Computed values

Ce1 Ge1 Ru1 (space group P4/nmm) by r²SCAN → largest atom-resolved magnetic moment 0.94 μB, magnetic polarization J 0.22 T, magnitude of the spin polarisation P at the Fermi energy 22 %, energetic preference for ferromagnetism over the lowest-lying alternative ordering 2 meV per magnetic atom
Li5 Mn1 N2 (space group P6/mmm) by r²SCAN (remark: the magnetic order is undecided) → largest atom-resolved magnetic moment 3.29 μB, magnetic polarization J 0.00 T, magnitude of the spin polarisation P at the Fermi energy 0.0 %, energetic preference for ferromagnetism over the lowest-lying alternative ordering -0.5 meV per magnetic atom
Fe2 O7 Rb8 (space group P2₁/c) by r²SCAN → largest atom-resolved magnetic moment 3.57 μB, magnetic polarization J 0.00 T, energetic preference for ferromagnetism over the lowest-lying alternative ordering -101 meV per magnetic atom
Ba1 Cu1 Mn2 O6 (space group C2/m) by GGA-PBE → largest atom-resolved magnetic moment 2.37 μB, magnetic polarization J 0.00 T, energetic preference for ferromagnetism over the lowest-lying alternative ordering -21 meV per magnetic atom
Au1 Hg1 Np1 (space group P6₃/mmc) by r²SCAN → largest atom-resolved magnetic moment 3.90 μB, magnetic polarization J 0.00 T, magnitude of the spin polarisation P at the Fermi energy 0.0 %, energetic preference for ferromagnetism over the lowest-lying alternative ordering -109 meV per magnetic atom
Fe1 Ge1 Nb4 (space group P4/mcc) by r²SCAN → largest atom-resolved magnetic moment 1.72 μB, magnetic polarization J 0.00 T, magnitude of the spin polarisation P at the Fermi energy 0.0 %, energetic preference for ferromagnetism over the lowest-lying alternative ordering -13 meV per magnetic atom
Al1 Co8 (space group I4/mmm) by r²SCAN → largest atom-resolved magnetic moment 1.84 μB, magnetic polarization J 1.61 T, magnitude of the spin polarisation P at the Fermi energy 49 %, energetic preference for ferromagnetism over the lowest-lying alternative ordering 111 meV per magnetic atom
Ca1 N1 Pb3 (space group Pm3̄m) by GGA-PBE → largest atom-resolved magnetic moment 0.41 μB, magnetic polarization J 0.04 T, magnitude of the spin polarisation P at the Fermi energy 33 %, energetic preference for ferromagnetism over the lowest-lying alternative ordering 7 meV per magnetic atom
Ba2 Cu1 O6 Te1 (space group C2/m) by r2SCAN+rVV10 → largest atom-resolved magnetic moment 0.65 μB, magnetic polarization J 0.00 T, energetic preference for ferromagnetism over the lowest-lying alternative ordering -9 meV per magnetic atom
Li8Ni19O27 (space group R3m) by r2SCAN+U (remark: the magnetic order is undecided) → largest atom-resolved magnetic moment 1.58 μB, magnetic polarization J 0.74 T, magnitude of the spin polarisation P at the Fermi energy 100 %
La3Al2Si2 (space group Immm) by r²SCAN → largest atom-resolved magnetic moment 0.19 μB, magnetic polarization J 0.00 T, magnitude of the spin polarisation P at the Fermi energy 0.0 %, energetic preference for ferromagnetism over the lowest-lying alternative ordering -5 meV per magnetic atom
Te3 Ti2 (space group R3m) by r2SCAN+D4 (remark: the magnetic order is undecided) → largest atom-resolved magnetic moment 0.90 μB, magnetic polarization J 0.18 T, magnitude of the spin polarisation P at the Fermi energy 81 %, energetic preference for ferromagnetism over the lowest-lying alternative ordering 2.2 meV per magnetic atom
Fe1 O4 Rb2 (space group Pnma) by r2SCAN+U → largest atom-resolved magnetic moment 1.43 μB, magnetic polarization J 0.00 T, energetic preference for ferromagnetism over the lowest-lying alternative ordering -0.5 meV per magnetic atom
BeWCl5 (space group C2/m) by r2SCAN+U+rVV10 → largest atom-resolved magnetic moment 1.83 μB, magnetic polarization J 0.00 T, energetic preference for ferromagnetism over the lowest-lying alternative ordering -122 meV per magnetic atom
Mn1 Se1 (space group Pnma) by GGA-PBE → largest atom-resolved magnetic moment 1.01 μB, magnetic polarization J 0.40 T
Ga4 Lu1 Ti2 (space group I4/mmm) by r²SCAN → largest atom-resolved magnetic moment 0.73 μB, magnetic polarization J 0.00 T, magnitude of the spin polarisation P at the Fermi energy 0.0 %, energetic preference for ferromagnetism over the lowest-lying alternative ordering -12 meV per magnetic atom
Ba2 Co1 O6 Ru1 (space group P6₃mc) by r2SCANh → largest atom-resolved magnetic moment 1.52 μB, magnetic polarization J 0.00 T, energetic preference for ferromagnetism over the lowest-lying alternative ordering -28 meV per magnetic atom
Cl2 S3 V4 (space group R3m) by r²SCAN → largest atom-resolved magnetic moment 2.32 μB, magnetic polarization J 0.00 T
Sr2CuTaO6 (space group C2/m) by HSE → largest atom-resolved magnetic moment 1.10 μB, magnetic polarization J 0.00 T
Co2 Mn1 (space group I4/mmm) by r²SCAN → largest atom-resolved magnetic moment 3.37 μB, magnetic polarization J 2.32 T, magnitude of the spin polarisation P at the Fermi energy 37 %, energetic preference for ferromagnetism over the lowest-lying alternative ordering 71 meV per magnetic atom
O6 Os2 Sr1 (space group Amm2) by r²SCAN → largest atom-resolved magnetic moment 0.96 μB, magnetic polarization J 0.00 T, energetic preference for ferromagnetism over the lowest-lying alternative ordering -158.7 meV per magnetic atom
Bi2 K2 Mn1 (space group Ibam) by r²SCAN → largest atom-resolved magnetic moment 4.02 μB, magnetic polarization J 0.18 T, magnitude of the spin polarisation P at the Fermi energy 100 %, energetic preference for ferromagnetism over the lowest-lying alternative ordering 12 meV per magnetic atom
Mn2 O8 V3 (space group R3̄) by r²SCAN → largest atom-resolved magnetic moment 3.81 μB, magnetic polarization J 1.03 T, energetic preference for ferromagnetism over the lowest-lying alternative ordering 1 meV per magnetic atom
Mn1 Mo2 O7 (space group R3̄) by r2SCAN+U → largest atom-resolved magnetic moment 4.19 μB, magnetic polarization J 0.00 T, energetic preference for ferromagnetism over the lowest-lying alternative ordering -2.8 meV per magnetic atom